{"formula": "MgCu2PbTe4", "sg": "I-42m, #121", "xc": "r²SCAN+rVV10", "unit cell volume [Å³]": 485.4, "number of formula units Z": 2}
{"formula": "palladium ditelluride (PdTe2)", "sg": "Pa-3, #205", "xc": "MACE-MPA-0 (machine-learned potential)", "unit cell volume [Å³]": 300.7, "number of atoms in the cell": 12, "volume per atom [Å³]": 25.06}
{"formula": "CeTiGe", "sg": "I4/mmm", "xc": "r2SCAN meta-GGA", "remark": "doubtful", "unit cell volume [Å³]": 275.0, "number of formula units Z": 4}
{"formula": "Zr8Ge7OsO32", "sg": "I-4, #82", "xc": "r2SCAN meta-GGA", "unit cell volume (Z = 2) [Å³]": 1013}
{"formula": "alpha′-Ag3In", "sg": "Pm-3m, #221", "xc": "r²SCAN+rVV10", "unit cell volume (Z = 1) [Å³]": 71.88}
{"formula": "CoNi2Al3", "sg": "P-3m1, #164", "xc": "PET-OMat-S (machine-learned potential)", "unit cell volume [Å³]": 71.49, "number of formula units Z": 1}
{"formula": "β-copper aluminum dioxide", "xc": "DFT (PBEsol)", "unit cell volume [Å³]": 174.5, "number of formula units Z": 4}
{"formula": "Sc2HfN", "sg": "P3m1, #156", "xc": "r2SCAN meta-GGA", "unit cell volume [Å³]": 208.8, "number of atoms in the cell": 12, "volume per atom [Å³]": 17.40}
{"formula": "fcc elemental lithium", "xc": "DFT (PBEsol)", "unit cell volume [Å³]": 80.64, "number of atoms in the cell": 4, "volume per atom [Å³]": 20.16}
{"formula": "hexagonal zinc monosulfide", "xc": "DFT (PBEsol)", "unit cell volume [Å³]": 77.72, "number of formula units Z": 2}
{"formula": "eta-Mn3N2", "sg": "I4/mmm", "xc": "r²SCAN+rVV10", "unit cell volume (10 atoms) [Å³]": 104.4}
{"formula": "Mn3PdS6", "sg": "R-3, #148", "xc": "r2SCAN meta-GGA", "unit cell volume (hexagonal axes, Z = 3) [Å³]": 539.1}